Simulation summary

1. rhombohedral HfNi2O6Sn in #146: r2SCAN+U density of states effective mass for electrons 0.35 m0, effective density of states at the conduction band edge at 300 K 5.1e+18 per cm³, energy distance to the next-lowest conduction band with the same spin orientation 0.59 eV, absolute energy difference between the majority- and minority-spin conduction band edges 0.01 eV, mh 4.7 m0, hole density-of-states effective mass 12 m0
2. trigonal K2O21S6Sn in #147: r²SCAN density of states effective mass for electrons 2.7 m0, effective density of states at the conduction band edge at 300 K 1.1e+20 per cm³, splitting between the lowest and second-lowest conduction bands 0.04 eV, hole density-of-states effective mass 19 m0, valence band effective density of states Nv at 300 K 2.1e+21 per cm³, energy separation ΔE to the next valence band 0.00 eV
3. tetragonal HgSe4SiTl2 in #121: r2SCAN+rVV10 density of states effective mass for electrons 0.53 m0, effective density of states at the conduction band edge at 300 K 9.6e+18 per cm³, splitting between the lowest and second-lowest conduction bands 1.16 eV, mh 0.75 m0, hole density-of-states effective mass 1.3 m0, valence band effective density of states Nv at 300 K 3.6e+19 per cm³
4. monoclinic Cu5(NH3)4(CN)6 in #14: r2SCAN+rVV10 density of states effective mass for electrons 16 m0, effective density of states at the conduction band edge at 300 K 1.7e+21 per cm³, energy distance to the next-lowest conduction band with the same spin orientation 0.89 eV, mh 3.2 m0, effective mass of holes within the layers 2.2 m0, hole density-of-states effective mass 6.5 m0
5. Li2AgP2O7 in C2/c: r²SCAN density of states effective mass for electrons 10 m0, effective density of states at the conduction band edge at 300 K 8.2e+20 per cm³, energy distance to the next-lowest conduction band with the same spin orientation 3.46 eV, mh 21 m0, hole density-of-states effective mass 12 m0, valence band effective density of states Nv at 300 K 1.1e+21 per cm³
6. cubic BaCs6F8 in #225: r²SCAN density of states effective mass for electrons 0.58 m0, effective density of states at the conduction band edge at 300 K 1.1e+19 per cm³, splitting between the lowest and second-lowest conduction bands 0.79 eV, mh 2.5 m0, hole density-of-states effective mass 11 m0, valence band effective density of states Nv at 300 K 8.9e+20 per cm³
7. stillwellite-type BLaO5Si in #152: r²SCAN density of states effective mass for electrons 43 m0, effective density of states at the conduction band edge at 300 K 7e+21 per cm³, splitting between the lowest and second-lowest conduction bands 0.00 eV, mh 1.5 m0, hole density-of-states effective mass 2.9 m0, valence band effective density of states Nv at 300 K 1.2e+20 per cm³
8. Cs8Ga5H15 in Fd-3: r²SCAN density of states effective mass for electrons 5.0 m0, effective density of states at the conduction band edge at 300 K 2.8e+20 per cm³, splitting between the lowest and second-lowest conduction bands 0.01 eV, mh 9.7 m0, hole density-of-states effective mass 16 m0, valence band effective density of states Nv at 300 K 1.6e+21 per cm³
9. tetragonal CuPSe4Tl2 in #82: r2SCAN+rVV10 density of states effective mass for electrons 0.70 m0, effective density of states at the conduction band edge at 300 K 1.5e+19 per cm³, splitting between the lowest and second-lowest conduction bands 1.16 eV, mh 0.68 m0, hole density-of-states effective mass 1.2 m0, valence band effective density of states Nv at 300 K 3.5e+19 per cm³
10. monoclinic KO8PdS2 in #12: r²SCAN density of states effective mass for electrons 4.6 m0, effective density of states at the conduction band edge at 300 K 2.5e+20 per cm³, energy distance to the next-lowest conduction band with the same spin orientation 0.47 eV, mh 8.2 m0, hole density-of-states effective mass 8.3 m0, valence band effective density of states Nv at 300 K 6e+20 per cm³
11. tetragonal BaFMgP in #129: r²SCAN density of states effective mass for electrons 0.55 m0, effective density of states at the conduction band edge at 300 K 1e+19 per cm³, splitting between the lowest and second-lowest conduction bands 0.50 eV, mh 0.94 m0, hole density-of-states effective mass 4.7 m0, valence band effective density of states Nv at 300 K 2.5e+20 per cm³
12. SrCaVF6 in P-31c: r2SCAN+U density of states effective mass for electrons 0.36 m0, effective density of states at the conduction band edge at 300 K 5.3e+18 per cm³, energy distance to the next-lowest conduction band with the same spin orientation 1.32 eV, absolute energy difference between the majority- and minority-spin conduction band edges 0.22 eV, hole density-of-states effective mass 40 m0, valence band effective density of states Nv at 300 K 6.4e+21 per cm³
13. C9H21P in P-1: r2SCAN+rVV10 density of states effective mass for electrons 2.9 m0, effective density of states at the conduction band edge at 300 K 1.2e+20 per cm³, splitting between the lowest and second-lowest conduction bands 0.12 eV, mh 3.1 m0, hole density-of-states effective mass 7.1 m0, valence band effective density of states Nv at 300 K 4.7e+20 per cm³
14. rhombohedral HgMoO8S2 in #148: r2SCAN+U density of states effective mass for electrons 4.4 m0, effective density of states at the conduction band edge at 300 K 2.3e+20 per cm³, energy distance to the next-lowest conduction band with the same spin orientation 3.36 eV, mh 4.9 m0, hole density-of-states effective mass 7.0 m0, valence band effective density of states Nv at 300 K 4.7e+20 per cm³
15. triclinic C24H30N2O6 in #1: r2SCAN+rVV10 density of states effective mass for electrons 7.9 m0, effective density of states at the conduction band edge at 300 K 5.6e+20 per cm³, splitting between the lowest and second-lowest conduction bands 0.55 eV, mh 9.5 m0, hole density-of-states effective mass 6.1 m0, valence band effective density of states Nv at 300 K 3.8e+20 per cm³
16. monoclinic IO5Sr2 in #5: r²SCAN density of states effective mass for electrons 2.3 m0, effective density of states at the conduction band edge at 300 K 8.6e+19 per cm³, energy distance to the next-lowest conduction band with the same spin orientation 3.33 eV, mh 13 m0, hole density-of-states effective mass 13 m0, valence band effective density of states Nv at 300 K 1.1e+21 per cm³